K2CoH5 [I4mm, tetragonal]; r2SCAN; volumetric mass density 1.93 g cm⁻³; cohesive energy per atom 2.40 eV/atom
Hg2Ta3S6 [P-6m2, hexagonal]; vdW-DF-cx; volumetric mass density 8.18 g cm⁻³; formation energy with respect to competing phases 23 meV/atom; electronic density of states at the Fermi level N(E_F) 0.67 per eV per atom
AcOI (actinium oxyiodide) [P4/nmm, tetragonal]; r2SCAN+rVV10; volumetric mass density 7.35 g cm⁻³; formation energy with respect to competing phases -191 meV/atom; cohesive energy per atom 5.82 eV/atom
CsI3 (cesium triiodide) [Cmcm, orthorhombic]; PBE; volumetric mass density 3.33 g cm⁻³; formation energy with respect to competing phases 20 meV/atom; cohesive energy per atom 1.99 eV/atom; vs experiment: CsI3 (Pnma): density = 4.47 g/cm³